{"compound": "FeRhSi", "space_group": "No. 62", "method": "r2SCAN meta-GGA", "mass density [g/cc]": 8.04, "E_coh per atom [eV/atom]": 5.42, "density of states at the Fermi level [per eV per atom]": 0.47}
{"compound": "NaCuFe₂Se₄", "space_group": "No. 4", "method": "r2SCAN meta-GGA", "mass density [g/cc]": 4.55, "E_coh per atom [eV/atom]": 3.59}